La2Ti2O7 (lanthanum dititanate) (space group C2/m, no. 12) by r2SCAN+D3(BJ)-ATM -> wavenumber of the lowest-lying optical phonon at the Brillouin zone centre (negative if imaginary) 76.75 1/cm, mean clamped-ion dielectric constant 3.873, n∞ (orientational average) 1.968
CoNi2 (space group I41/amd, no. 141) by r²SCAN -> Re(ε) at 633 nm -12, imaginary part of the dielectric function at 633 nm 24
Sr5Ge2N6 (space group C2/c), N vacancy, site 8f at 0.22 0.07 0.44, in equilibrium with the phases into which the crystal would decompose by r2SCAN with HSE06 band edges -> formation energy (charge +3, Fermi level at VBM) -2.22 eV, formation energy (charge +2, Fermi level at VBM) -1.69 eV, formation energy (charge +1, Fermi level at VBM) -0.92 eV, formation energy (charge 0, Fermi level at VBM) 1.06 eV, formation energy (charge -1, Fermi level at VBM) 4.05 eV
Y4GeSe3 (space group I4/mmm) by r²SCAN -> Im ε_inter at ħω = 0.5 eV 16, Im ε_inter at ħω = 0.75 eV 8.2, Im ε_inter at ħω = 1 eV 3.8, Im ε_inter at ħω = 1.25 eV 2.3, Im ε_inter at ħω = 1.5 eV 3.3, Im ε_inter at ħω = 2 eV 5.4
pyrite-type MgTe2 (space group Pa-3), Sb on Te's site, in the growth that favours it most by r2SCAN+rVV10 with HSE06 band edges (remark: further charges may be stable) -> formation energy (charge 0, Fermi level at VBM) 1.73 eV, formation energy (charge -1, Fermi level at VBM) 2.15 eV
BaSn3S6 (space group P21/m, no. 11) by HSE06 -> computed bandgap energy 1.14 eV
chalcopyrite magnesium silicon phosphide, P self-interstitial by HSE06 -> (1+/3+) CTL above the VBM 0.20 eV, (1+/3+) CTL below the CBM 1.80 eV, (0/1+) CTL above the VBM 1.12 eV, (0/1+) CTL below the CBM 0.88 eV, (1−/0) CTL above the VBM 1.28 eV, (1−/0) CTL below the CBM 0.73 eV
CdCu2O3 (space group Pmmn, no. 59), in the unit cell of SrCu2O3 by HSE06 -> density of states within about 0.4 eV of the Fermi energy 0.221 states/eV per atom